Calculated properties

Na2InAlSe2S2 [C2, #5] / r2SCAN meta-GGA / unit cell volume: 418.7 Å³ / number of atoms in the cell: 16
Lu4S4TeSe [C2/m, #12] / r2SCAN meta-GGA / unit cell volume: 538.2 Å³ / number of formula units Z: 2 / volume per atom: 26.91 Å³
wurtzite InAs [P63mc, #186] / PBEsol+D3 / unit cell volume: 112.7 Å³ / number of atoms in the cell: 4
LiAsCO [Cmcm, #63] / r²SCAN+D3(BJ) / unit cell volume: 282.8 Å³ / number of atoms in the cell: 16